Task: estimate the derived from perturbation theory for the dielectric response (r2SCAN) result for SiAsCl (space group Pmn2_1, orthorhombic).
Answer: birefringence in the layer plane 0.197

Q: What does derived from perturbation theory for the dielectric response (r2SCAN) give for LiAuO2H2 (space group Pccm, orthorhombic)?
A: The birefringence in the layer plane is 0.448.